Formula & Symmetry & Functional & Remark & Result \\
\hline
MnCo$_2$Pd & P4mm & DFT-PBE & another spin order may be lower & total magnetic moment 7.40 μB per formula unit \\
LiFe$_4$CrO$_8$ & C2/m & PBE+U & - & total magnetic moment per formula unit 3.00 μB \\
Ca2NiPt4Sb3 & P-4m2 & DFT (r2SCAN) & - & magnetic moment per formula unit 0.00 μB \\
Nb$_2$Pt$_3$ & I4/mmm & DFT (r2SCAN) & - & net magnetic moment 0.00 μB/formula unit \\
NOCl & P21/c & rev-vdW-DF2 & - & total spin moment per formula unit 0.00 μB \\
CaYPt$_2$ & Cmcm & DFT (r2SCAN) & - & total magnetic moment 0.00 μB/formula unit \\
L12 FePt$_3$ & - & r²SCAN0 & - & magnetic moment per formula unit 5.46 μB \\
Cd$_8$GaP$_{15}$ & P1 & r²SCANh & - & net moment per formula unit 0.00 μB \\